Computed values

| Formula | Space group | System | Functional | Remark | Result |
|---|---|---|---|---|---|
| KNaNbCl$_6$ | P-31c, #163 | - | r²SCAN+rVV10 | - | valence band effective density of states N$_v$ at 300 K 1.6e+20 cm⁻³; VB1–VB2 splitting in the spin channel of the VBM 0.00 eV; splitting between the highest spin-up and highest spin-down valence states 2.56 eV |
| Fm-3m VH2(111) on Pnma TiSi(110) | - | - | r²SCAN+rVV10 | - | interface separation energy 2.21 J/m2; shortest interatomic distance across the interface 1.80 Å; work function of VH$_2$ minus that of TiSi 0.435 eV |
| Zr$_2$ZnN(11-20) surface | R-3m, #166 | t$_{film}$ = 8.1 Å | HISS+SOC | doubtful: it includes the strain energy of another functional's geometry | surface energy 2.06 J/m2 |
| La$_4$PtSeS$_2$ | P2/m, #10 | - | PBEsol | - | mean density of states in a window of roughly ±0.4 eV centred on E$_F$ 0.642 states/eV per atom |
| Cd$_3$ZnO$_4$ | Pmn2$_1$, #31 | - | r2SCAN | - | average volume per atom 15.0 A^3/atom |
| Ta$_3$W$_2$ | R-3m, #166 | - | PBEsol | - | average volume per atom 16.8 A^3/atom |
| Cr$_4$AuGeC$_2$ | P-6m2, #187 | - | HSE06 | - | min. optical phonon freq. at Γ (imag. as negative) 54.95 1/cm |
| GaNbO$_4$ | C2/m, #12 | - | HSE06+BSE | - | binding energy of the lowest zero-momentum exciton 1.017 eV; lowest bright exciton energy 4.781 eV; refractive index at 589 nm including excitonic effects 2.147 |